First-principles data

| Crystal | Symmetry | Case | Theory | Remark | Result |
|---|---|---|---|---|---|
| Y<sub>3</sub>Ir<sub>5</sub>B<sub>2</sub> | P4/mbm, tetragonal | - | r²SCAN | - | ρλ product along the least favorable axis 42.0 ×10⁻¹⁶ Ω m² |
| V<sub>4</sub>Mo<sub>2</sub>N<sub>3</sub> | C2, monoclinic | - | GGA-PBEsol | - | minimum optical phonon frequency ω<sub>min</sub> at the Γ point (imaginary modes negative) 154.8 1/cm |
| Zn<sub>2</sub>GaO<sub>2</sub>N | P6<sub>3</sub>mc, hexagonal | temperature: 300 | Boltzmann equation in r2SCAN | - | Tr(κ<sub>L</sub>)/3 (r2SCAN, T = 300 K) 46.8 W/m-K; lattice thermal conductivity along the least conductive direction at 300 K (BTE, r2SCAN) 35.90 W/m-K; lattice thermal conductivity anisotropy ratio κ<sub>max</sub>/κ<sub>min</sub> at 300 K (BTE, r2SCAN) 1.45; average phonon linewidth-to-frequency ratio at 300 K from the Boltzmann transport equation with r2SCAN 0.77 %; off-diagonal share of the lattice thermal conductivity at 300 K from r2SCAN Boltzmann transport 0.30 % |
| scandium monosulphide | P6<sub>3</sub>/mmc, hexagonal | - | r²SCAN | - | luminous transmittance of a 10 nm thick film 61 %; width of the hyperbolic region 0.00 eV; absorptive part ε<sub>2</sub> of the interband dielectric function averaged from 800 to 2500 nm 20 |
| Sr2SnO4 | P42/ncm | Ba substituting for Sr, 1 in 8 | r2SCAN+D3(BJ) | - | substitution energy E<sub>sub</sub> 0.28 eV |
| Ba3RhO6 | C2/m | - | r²SCAN | - | theoretical minimum direct band gap 0.80 eV |
| Fr<sub>2</sub>ZnF<sub>5</sub> | P4/mmm, tetragonal | -2% uniaxial strain along [110] | r²SCAN | without LO-TO splitting | ω<sub>max</sub>(Γ) 479 1/cm |
| MgTe<sub>2</sub>O<sub>5</sub> | Pbcn, orthorhombic | electrons as charge carriers | HSE06+SOC | - | 300 K Seebeck coefficient when doped to 1e+18 carriers per cubic centimeter -527 uV/K; 300 K Seebeck coefficient when doped to 1e+19 carriers per cubic centimeter -332 uV/K; 300 K Seebeck coefficient when doped to 1e+20 carriers per cubic centimeter -158 uV/K; 300 K Seebeck coefficient when doped to 1e+21 carriers per cubic centimeter -49 uV/K |
| Mg(NO<sub>3</sub>)<sub>2</sub>·2H<sub>2</sub>O (100) surface | P2<sub>1</sub>/c, monoclinic | O termination above H | r2SCAN+rVV10 | - | outward shift δz of outer O atoms with respect to mid-slab -0.17 Å |
| Tb3Cu3Sb4 | I-43d | O on Sb's site, in the growth that favours it most | r2SCAN with HSE06 band edges | - | E<sub>form</sub> at the VBM (q = +1) 3.77 eV; E<sub>form</sub> at the VBM (q = 0) 3.97 eV; E<sub>form</sub> at the VBM (q = -1) 4.67 eV; E<sub>form</sub> at the VBM (q = -2) 5.38 eV; E<sub>form</sub> at the VBM (q = -3) 6.38 eV |
| In<sub>3</sub>PaF<sub>8</sub> | Pm-3m, cubic | - | r²SCAN | - | number of electrons in occupied 5s states per In atom 1.8; band center ε_5s − E<sub>VBM</sub> of occupied In states -1.03 eV; number of electrons in occupied 5p states per In atom 0.4; band center ε_5p − E<sub>VBM</sub> of occupied In states -4.14 eV; number of electrons in occupied 6d states per Pa atom 1.3; band center ε_6d − E<sub>VBM</sub> of occupied Pa states -5.35 eV |
| Hf<sub>2</sub>AuAl | I4/mmm, tetragonal | - | GGA-PBEsol | - | density of electronic states g(E) within roughly 0.4 eV on either side of the Fermi level 0.820 states/eV per atom |
| AgZn<sub>3</sub>InS<sub>5</sub> | P1, triclinic | - | r²SCAN | signs depend on the cell's orientation | 11 component of the linear electro-optic tensor r -2.60 pm/V; 31 component of the linear electro-optic tensor r 1.34 pm/V; 53 component of the linear electro-optic tensor r 1.23 pm/V; 21 component of the linear electro-optic tensor r 1.20 pm/V; 62 component of the linear electro-optic tensor r 1.06 pm/V; 13 component of the linear electro-optic tensor r -0.24 pm/V |
| Ni<sub>4</sub>Al | Imma, orthorhombic | - | r²SCAN | - | ρλ product along the least favorable axis 17.1 ×10⁻¹⁶ Ω m²; current spin polarization 23 % |
| GdYBi | I4/mmm | - | SevenNet-0 (machine-learned potential) | - | highest Γ-point phonon frequency of the simulation cell 126.1 1/cm |
| Ba<sub>3</sub>SrO<sub>4</sub> | Cmmm, orthorhombic | - | r²SCAN | - | high-frequency relative permittivity 3.81; ionic permittivity 50.7; refractive index n 1.95; linear birefringence 0.001; reflectance in the transparent region below the gap 0.104; α<sub>el</sub> 18.7 Å³ per formula unit |
| NaIn<sub>5</sub>Te<sub>8</sub> | I-4m2, tetragonal | temperature: 600, bands: hse06, carriers: holes, doping: 19 | strained cells' stresses (r2SCAN+rVV10) | - | P-wave modulus M as provided to AMSET 38 GPa |
| Mg<sub>2</sub>PdIn (100) surface | P4/mmm, tetragonal | a half layer of PdIn termination above 2 Mg | r²SCAN | - | directionally averaged tensile surface stress 1.4 N/m |
| Ba<sub>12</sub>RhPt<sub>5</sub> | C2/m, monoclinic | - | r2SCAN+rVV10 | - | average QTAIM atomic volume of Ba 44.2 Å3; average QTAIM atomic volume of Rh 41.5 Å3; average QTAIM atomic volume of Pt 43.4 Å3 |
| MgZrRuRh | P4mm, tetragonal | - | r²SCAN | - | D(E<sub>F</sub>) 0.43 per eV per atom |
| Ba2Sn3O8 | C2/m | - | r2SCAN+D3(BJ)-ATM | - | orientationally averaged effective hole mass (harmonic average) 2.125 m_0 |
| IrCo<sub>2</sub>Cu<sub>2</sub>Al | Imm2, orthorhombic | - | r²SCAN | doubtful: the average over energy may be far from the value at the Fermi level itself, and can even change the other way | density of electronic states g(E) within roughly 0.2 eV on either side of the Fermi level 0.701 states/eV per atom |
| AgCdSbS<sub>4</sub> | I-4, tetragonal | on the lattice of AgCdPS4 | LDA | - | average electron effective mass 0.17 m_0 |
| suredaite (PbSnS<sub>3</sub>) | - | holes in the valence band | HSE06+SOC | - | maximum PF/τ at 300 K 7.7 ×10¹⁰ W/(m K² s); maximum PF/τ at 600 K 16 ×10¹⁰ W/(m K² s); maximum PF/τ at 900 K 23 ×10¹⁰ W/(m K² s) |